Simulation summary

1. Fr2KAmF6 in Fm-3m: r2SCAN meta-GGA energy above hull 0.0 meV/atom, density 6.17 g/cm³, formation energy with spin-orbit coupling -3.353 eV/atom
2. Ni1 Sb1 Zr1 in Pnma, No. 62: r2SCAN meta-GGA shear modulus 59.0 GPa, Young's modulus 156 GPa, Poisson ratio 0.32, density 8.45 g/cm³, hydrostatic bulk modulus 145 GPa, universal anisotropy index 0.32
3. Ge3 O4 in Pbam, No. 55, at 300 K: r2SCAN meta-GGA cubic forces at classical thermal displacements percent of harmonic 15, four phonon percent of heat carrying phonons scattering 4, tunnelling percent of conductivity 3
4. Cu2 Mg1 Sr1 in R-3m, No. 166: DFT (PBEsol) volume 22 Å³ per atom
5. Ba2 H3 I1 in P-3m1, No. 164, (10-11) facet, half a layer of H termination above H and Ba2I, from the bulk band edges: HSE06 hybrid DFT surface ionization energy 4.5 eV
6. B12 Cd1 H12 in Cc, No. 9: r²SCAN+rVV10 electron density of states mass 5.1 m_e, effective density of conduction states at 300 K 2.9e+20 per cm³, distance to the next conduction band 0.00 eV, hole mass 1.9 m_e, hole density of states mass 2.4 m_e, effective density of valence states at 300 K 9.1e+19 per cm³
7. BP (100) (F-43m)/Lu2SiO5 (10-1) (C2/c) heterojunction, fit 2: r²SCAN+rVV10 with HSE06 band edges valence offset (film less substrate) 4.56 eV, conduction offset (film less substrate) -0.00698 eV
8. Co1 Fe1 Ir1 Pt1 in P4mm, No. 99: r2SCAN meta-GGA density 15.67 g/cm³, energy above competing phases 71 meV/atom, cohesive energy 5.68 eV/atom, states at Fermi level 0.68 per eV per atom